DFT results

Formula, Symmetry, Functional, Remark, Calculated absorption threshold measured from the band-gap energy [eV], Energy at which direct absorption first reaches 10 per micrometre [eV], α at 589 nm (direct transitions only) [per μm], η_max of an ideal 0.5 μm thick solar cell (direct transitions only) [%]
trigonal HoErGeBr2, P3m1, r²SCAN+rVV10 shifted to the HSE06 gap, 4f levels left out, 0.50, 0.98, 29, 8.0
tetragonal RbGaPo2, I4/mcm, r²SCAN+rVV10 shifted to the HSE06 gap, -, 0.94, 2.27, 2.9, 10.4
aktashite (Cu6Hg3As4S12), -, r²SCAN shifted to the HSE06 gap, -, 0.03, 1.94, 13, 31.8
orthorhombic CaFe4O6, Cmcm, r²SCAN+U shifted to the HSE06 gap, -, 0.00, 1.57, 3.7, 29.0